DFT results

SrAu10Al2 in P-1, Pd at the Au position (Pd_Au) (next to 2 Al, 7 Au and 1 Sr), 1 in 20 by DFT (PBEsol) => ΔE_sub -0.39 eV
SrCu2GeSe4 in Ama2, B at the Ge position (B_Ge), 1 in 4 by DFT (r2SCAN) => ΔE_sub 0.88 eV
TiTaSn4 in I4/mcm, V substituting for Ta, 1 in 4 by r2SCAN+SOC => ΔE_sub -0.02 eV
Na2MnGeO4 in Pc, Cu at the Mn position (Cu_Mn), 1 in 4 by DFT (r2SCAN) => ΔE_sub 3.14 eV
Sc4BiAsSe2 in P2/m, P at the Se position (P_Se) (site 2 of 2), 1 in 8 by DFT (r2SCAN) => ΔE_sub -0.14 eV
La2Au3AgSi4 in P-4m2, In substituting for Au (5-fold site), 1 in 12 by SG4 (remark: doubtful: it includes the strain energy of another functional's geometry) => ΔE_sub 1.49 eV
Mg2TiIr5B2 in P4/mbm, N at the B position (N_B), 1 in 8 by DFT (PBEsol) => ΔE_sub 3.43 eV
L12 Pt3In, As at the In position (As_In), 1 in 8 by r2SCAN+SOC => ΔE_sub 1.56 eV
AsP3, Pb at the As position (Pb_As) in a sheet, 1 in 12 by DFT (LDA) (remark: doubtful: it includes the strain energy of another functional's geometry) => ΔE_sub 1.08 eV
orthorhombic iron disilicide, Au at the Fe position (Au_Fe) (site 2 of 2), 1 in 8 by LAK (remark: doubtful: it includes the strain energy of another functional's geometry) => ΔE_sub 2.62 eV
chalcopyrite cadmium tin diphosphide in I-42d, Pt at the Sn position (Pt_Sn), 1 in 8 by hybrid DFT (HSE06) => ΔE_sub 1.42 eV
Sc2FePt in Fm-3m, Ni substituting for Fe, 1 in 8 by PET-OMat-S (machine-learned potential) => ΔE_sub -0.89 eV